{"formula": "Ti₂Si₂O₇", "sg": "C2/m", "xc": "HSE06", "computed E_g [eV]": 3.16}
{"formula": "C24H18CuN2O8", "sg": "P-1", "xc": "r2SCAN+rVV10", "ΔE_hull [meV/atom]": 224, "cohesive energy of the solid [eV atom⁻¹]": 5.27, "crystallographic density D_x [g cm⁻³]": 1.61}
{"formula": "NiZn2", "sg": "P4/mmm", "xc": "r2SCAN", "Fermi-level DOS projected onto Ni 3d orbitals (per eV per Ni atom)": 0.36, "Fermi-level DOS projected onto Zn 3d orbitals (per eV per Zn atom)": 0.008}
{"formula": "Au2AgSb", "sg": "Pmmm", "xc": "r2SCAN", "shear modulus [GPa]": 24.1, "Young's modulus (Y) [GPa]": 66.7, "Poisson ratio": 0.39, "crystallographic density D_x [g cm⁻³]": 12.6, "bulk modulus (K) [GPa]": 95.5, "Ranganathan–Ostoja-Starzewski anisotropy index": 3.2}
{"formula": "AcPuO5", "sg": "Immm", "xc": "r2SCAN", "ΔE to next VB (same spin) [eV]": 0.13}
{"formula": "MgCr₂Te₄", "sg": "Fd-3m", "xc": "r2SCAN+rVV10", "rms vibrational amplitude of magnesium along a single axis at T = 298 K [Å]": 0.110, "rms vibrational amplitude of chromium along a single axis at T = 298 K [Å]": 0.094, "rms vibrational amplitude of tellurium along a single axis at T = 298 K [Å]": 0.098}
{"formula": "tristrontium diarsenate (Sr₃(AsO₄)₂)", "sg": "R-3m", "xc": "r2SCAN shifted to the HSE06 gap", "direct absorption edge (α = 1 μm⁻¹) [eV]": 6.50, "computed onset energy in excess of the band gap E_g [eV]": 0.35, "direct absorption edge (α = 10 μm⁻¹) [eV]": 7.01, "direct optical absorption coefficient α at λ = 589 nm [per μm]": 0.00, "ideal solar cell efficiency for a 0.5 μm thick absorber with direct absorption only [%]": 0.0}
{"formula": "Sc₄Rh₂CuAg", "sg": "R-3m", "xc": "r2SCAN", "Sc 3d electron count per atom (filled states)": 1.8, "normalized first moment of the occupied Sc 3d projected density of states about E_F [eV]": -2.20, "Rh 4d electron count per atom (filled states)": 8.5, "normalized first moment of the occupied Rh 4d projected density of states about E_F [eV]": -2.70, "Cu 3d electron count per atom (filled states)": 9.7, "normalized first moment of the occupied Cu 3d projected density of states about E_F [eV]": -3.42}
{"formula": "ScMnCoB2", "sg": "I-4m2", "xc": "r2SCAN", "computed E_g [eV]": 0.00}
{"formula": "MnFe3Ni8", "sg": "F222", "case": "Mo substituting for Fe (next to 12 Ni), 1 in 9", "xc": "r2SCAN+rVV10", "electronic density of states near the Fermi level (within about 0.4 eV) [states/eV per atom]": 0.704, "spin polarization ratio near the Fermi energy [%]": -49.68, "total magnetization of the cell [μB]": 49.87, "largest single-site spin moment (m_max) [μB]": 3.599}
{"formula": "Sc₂MgHf", "sg": "R-3m", "xc": "r2SCAN", "reflectance at 450 nm [%]": 57, "reflectance at 550 nm [%]": 55, "reflectance at 633 nm [%]": 58, "reflectance at 650 nm [%]": 58}
{"formula": "NbIBr₂Cl", "sg": "Immm", "case": "(101)-oriented surface", "xc": "r2SCAN+rVV10", "surface energy per unit area [J/m²]": 0.23}
{"formula": "La2Sc3Si4", "sg": "P21/c", "xc": "r2SCAN", "mean Bader charge on lanthanum atoms [e]": 1.32, "mean Bader charge on scandium atoms [e]": 1.48, "mean Bader charge on silicon atoms [e]": -1.77}
{"formula": "CsMgZn₃P₃", "sg": "Pmm2", "xc": "r2SCAN", "electron band mass [mₑ]": 0.28}
{"formula": "magnesium difluoride (MgF₂)", "sg": "I4₁/amd", "xc": "r2SCAN", "highest polar LO phonon frequency [cm-1]": 632}
{"formula": "CuInGeSe₄", "sg": "I-4", "case": "evaluated at temperature T = 600 K", "xc": "r2SCAN+rVV10", "lattice thermal conductivity [W m⁻¹ K⁻¹]": 2.1, "monoisotopic lattice thermal conductivity [W m⁻¹ K⁻¹]": 2.1, "lattice thermal conductivity at a grain size of 100 nm [W m⁻¹ K⁻¹]": 1.4, "thermal diffusivity α (lattice only) [mm²/s]": 1.3, "volumetric specific heat at constant volume [MJ/(m³ K)]": 1.63, "anharmonic phonon linewidth as a percentage of phonon frequency (weighted by heat capacity)": 3.6}
{"formula": "Rb2Ag2ZrSe4", "sg": "C222", "xc": "r2SCAN+rVV10", "electron band mass [mₑ]": 0.42}
{"formula": "TaMn₂Pt₉", "sg": "P4/mmm", "xc": "r2SCAN + spin-orbit coupling", "magnetic anisotropy energy density [MJ/m³]": -1.90, "E_MCA [meV per magnetic atom]": -1.1, "spin magnetisation [T]": 0.63}
{"formula": "Rb₂TcBr₅Cl", "sg": "I4mm", "xc": "r2SCAN+rVV10 shifted to the HSE06 gap", "ordinary-ray index of refraction at a wavelength of 589 nm": 2.20, "n (E ∥ c, λ = 589 nm)": 2.12}
{"formula": "ScCoZn", "sg": "Imma", "case": "ε_biax = +2% in the (100) plane", "xc": "MS-B86bl", "electronic density of states near the Fermi level (within about 0.2 eV) [states/eV per atom]": 0.592}
{"formula": "Cs₂Ni₂O₃", "sg": "C2/m", "xc": "r2SCAN", "remark": "the magnetic order is undecided", "largest atomic magnetic moment [μB]": 1.29, "saturation magnetization [T]": 0.00}
{"formula": "SnPtO₄", "case": "point defect V_O[0] (next to 2 Pt and 1 Sn) in a sheet, calculated in a cell of 36 atoms", "xc": "HSE06", "thickness between the outermost atoms [Å]": 2.021, "mean outward displacement of first-shell atoms from the defect site [Å]": -0.012, "largest atomic shift in the host crystal [Å]": 0.147}
{"formula": "Pb₃Zr₂TiO₉", "sg": "Cm", "xc": "r2SCAN", "maximum harvesting FOM (e_31,f)²/(ε_0ε_r) [GPa]": 82.3}
{"formula": "CsCr(NH₃)₆(ClO₄)₂Cl₂", "sg": "R-3", "xc": "r2SCAN+U+rVV10", "ΔE_f [eV atom⁻¹]": -0.61}